Simulation summary

## orthorhombic Zr3Ir2Si3 (Cmcm, no. 63)
DFT-r2SCAN results
absorption cross section per particle volume (C_abs/V) for a small sphere immersed in water, 400 to 700 nm: 11 μm²/μm³
absorption cross section per particle volume (C_abs/V) for a small sphere immersed in water, 700 to 1350 nm: 5.3 μm²/μm³

## trigonal CaPdSeO6 (P312, no. 149)
DFT-r2SCAN results
highest longitudinal piezoelectric constant e: 0.27 C/m²
maximum longitudinal piezoelectric coefficient d_33*: 1.7 pC/N
largest shear piezoelectric strain coefficient: 3.5 pC/N
absolute value of the hydrostatic piezoelectric charge coefficient: 0.0 pC/N
maximum longitudinal piezoelectric voltage coefficient: 16.3 mV m/N
max. thickness-mode k²: 0.2 %

## tetragonal ScFe2CoC (P4/mmm, no. 123)
PBEsol+DMFT results
highest long-lived on-site d-electron moment in the paramagnetic (PM) phase: 0.834 Bohr magnetons
max. d-shell μ_inst: 1.913 Bohr magnetons
ratio of the quasiparticle effective mass to the band mass: 2.148

## monoclinic V2O3(SeO3)2 (P21/c, no. 14), Cl-for-O substitution, at (0.06, 0.54, 0.84) on a 4e lattice site
r2SCAN+rVV10 with HSE06 band edges results
remark: further charges may be stable
no. of unpaired e⁻ (charge +1): 0.00
no. of unpaired e⁻ (charge 0): 1

## orthorhombic NbNiRu (Amm2, no. 38)
DFT-r2SCAN results
partial DOS of Nb 4d states at E_F per eV and Nb atom: 0.70
partial DOS of Ni 3d states at E_F per eV and Ni atom: 0.74
partial DOS of Ru 4d states at E_F per eV and Ru atom: 0.65

## monoclinic YFeC2 (Cc, no. 9)
DFT-r2SCAN results
ρλ along the worst axis: 317 ×10⁻¹⁶ Ω m²

## triclinic AmS2O9 (P-1, no. 2)
DFT-r2SCAN results
magnetic moment on the americium atom: 2.53 Bohr magnetons

## Y3Pt4Ge6 (P21/m)
DFT-r2SCAN results
average QTAIM atomic volume of Y: 15.7 Å^3
average QTAIM atomic volume of Pt: 23.9 Å^3
average QTAIM atomic volume of Ge: 17.4 Å^3